AFQMC on the volume (with the RPA's size correction) predicts that ZnBeSn$_2$N$_4$ (space group No. 82) has a B$_{AFQMC}$ of 161 GPa, an equilibrium volume V$_0$ from auxiliary-field QMC of 12.17 Å3/atom and an AFQMC volume correction of -0.1 %.